Crystal	Space group	Method	Result
WCr3	P4/mmm	DFT (r2SCAN)	energy above hull (E_hull) 136 meV atom⁻¹; cohesive energy E_c 4.47 eV/atom; electronic density of states at the Fermi level N(E_F) 0.20 per eV per atom; band-structure Sommerfeld coefficient γ_band 1.92 mJ/(mol K²); mass per unit volume 10.57 g/cm³; E_form (SOC) 0.141 eV/atom
SmRuAsO	P4/nmm	DFT (r2SCAN)	energy above hull (E_hull) 0.0 meV atom⁻¹; electronic density of states at the Fermi level N(E_F) 0.22 per eV per atom; band-structure Sommerfeld coefficient γ_band 2.12 mJ/(mol K²); mass per unit volume 8.36 g/cm³
Nb4GaC3	P63/mmc	DFT (r2SCAN)	energy above hull (E_hull) 0.0 meV atom⁻¹; cohesive energy E_c 7.09 eV/atom; electronic density of states at the Fermi level N(E_F) 0.28 per eV per atom; band-structure Sommerfeld coefficient γ_band 5.28 mJ/(mol K²); mass per unit volume 7.69 g/cm³
CaAgBi	P6_3/mmc	r2SCAN+rVV10	energy above hull (E_hull) 44 meV atom⁻¹; cohesive energy E_c 3.25 eV/atom; electronic density of states at the Fermi level N(E_F) 0.04 per eV per atom; band-structure Sommerfeld coefficient γ_band 0.27 mJ/(mol K²); mass per unit volume 7.40 g/cm³; E_form (SOC) -0.584 eV/atom